Calculated properties

According to rev-vdW-DF2, orthorhombic HgTaS3 [Cmcm, No. 63] has a cell volume V (Z = 4) of 407.8 Å³. According to GFN1-xTB (tight binding), TaSi4C5 [R3m] has a volume of the unit cell (hexagonal axes, 30 atoms) of 353.3 Å³ and a volume per atom of 11.78 Å³. At the r2SCAN+rVV10 level, tetragonal ZrSi2 [I4/mmm, No. 139] shows a unit-cell volume (Z = 2) of 97.75 Å³. At the optB88-vdW level, tetragonal ScIn2Al [P4/mmm, No. 123] shows a unit cell volume (Z = 1) of 85.78 Å³ and a volume per atom of 21.45 Å³. According to PET-OMat-S (machine-learned potential), PtSTe [Cm] has a unit-cell volume of 404.0 Å³, a number of atoms in the cell of 18 and a volume per atom of 22.44 Å³. According to DFT-PBE, cubic Ge3N4 [I-43d, No. 220] has a unit cell volume (Z = 4) of 328.1 Å³. At the DFT-PBEsol level, monoclinic SrZrBi2O8 [C2/m, No. 12] (remark: doubtful: it relaxed to a cell whose proportions differ from the given one's by over 8%) shows a volume of the conventional unit cell (24 atoms) of 346.4 Å³ and a volume per atom of 14.43 Å³. According to DFT-PBE, hexagonal K2NCl [P-6m2, No. 187] (remark: doubtful) has a unit cell volume of 241.4 Å³, a number of formula units Z of 2 and a volume per atom of 30.17 Å³. According to DFT (LDA), chalcopyrite BeGeN2 has a unit cell volume (16 atoms) of 146.0 Å³. At the DFT-PBEsol level, Ruddlesden-Popper Sr2TiO4 [I4/mmm, No. 139] shows a cell volume of 188.4 Å³, a number of atoms in the cell of 14 and a volume per atom of 13.46 Å³. According to DFT-r2SCAN, rhombohedral BeB12C2 [R-3m, No. 166] has a unit cell volume (hexagonal axes, 45 atoms) of 334.3 Å³. According to DFT-PBEsol, rhombohedral NaIn4I5 [R-3m, No. 166] has a conventional cell volume (hexagonal axes) of 1148 Å³ and a number of atoms in the cell of 30.